Computed values

According to HSE06, BaV₁₃O₁₈ in #1 has a theoretical energy gap of 1.43 eV.

At the HSE06 level, Cd₂FeSbO₆ in #146 shows a theoretical energy gap of 2.87 eV.

According to HSE06, LiCePO in #129 has a theoretical energy gap of 0.52 eV.

According to r2SCAN, PdCuGa in #107 has a theoretical energy gap of 0.00 eV.

At the DD-r2SCANH with spin-orbit coupling level, ThTe₂ in #164 shows a theoretical energy gap of 2.15 eV.

According to HSE06, HfTi₂N₂ in #71 has a theoretical energy gap of 0.00 eV.

According to HSE06, Li₂LaBiSe₄ in #10 has a theoretical energy gap of 1.95 eV.

At the r2SCAN level, Ba₂Zn₃In₄Sn in #115 shows a theoretical energy gap of 0.00 eV.

According to LDA, Li₃BO₃ in #14 has a theoretical energy gap of 5.66 eV.

At the r2SCAN+rVV10 level, AcCCl in C2/m shows a theoretical energy gap of 0.00 eV.

At the HSE06 level, Zr₂CoRhAs₂ in #6 shows a theoretical energy gap of 1.42 eV.

According to r2SCAN+D3(BJ)-ATM, Mg₂GeSiP₄ in #82 has a theoretical energy gap of 1.70 eV.

At the HSE06 level, Hf₃NbN₄ in #47 shows a theoretical energy gap of 0.00 eV.

According to HSE06, NaAgPb₂Br₆ in #146 has a theoretical energy gap of 3.77 eV.

According to r2SCAN+rVV10, SnPt₂SSe₅ in #156 ((0001) biaxial strain, ε = -3.6%) has a theoretical energy gap of 0.82 eV.

According to r2SCAN, K₂Mg₂SbBi in #119 has a theoretical energy gap of 1.37 eV.

At the HSE06 level, Ba₂LaUS₆ in #14 shows a theoretical energy gap of 2.71 eV.

According to r2SCAN+rVV10, C₁₄H₁₀O₂N₂Cl₂ in #2 has a theoretical energy gap of 3.12 eV.

According to r2SCANh, Ba2Ti2NF9 in P-1 has a theoretical energy gap of 4.36 eV.

At the HSE06 level, RbBiF₄ in #59 shows a theoretical energy gap of 6.51 eV.

At the HSE06 level, Cu₂Pb₃GeAs₆ in #1 shows a theoretical energy gap of 0.00 eV.

At the r2SCAN level, Pt₅Si₂ in #123 shows a theoretical energy gap of 0.00 eV.

According to HSE06, Fr₂NaCmI₆ in #225 has a theoretical energy gap of 4.16 eV.

At the r2SCANh level, YScO₃ in #31 shows a theoretical energy gap of 3.54 eV. As measured, YScO3 (phase not stated) has a band gap of 5.8 eV (film, co-sputtered on Ge).